DFT results

## ScWC (space group Imma)
PBEsol results
net magnetic moment per formula unit: 0.00 μB

## Sn5Ge4 (space group I-4m2)
r2SCAN results
net moment: 0.00 μB/formula unit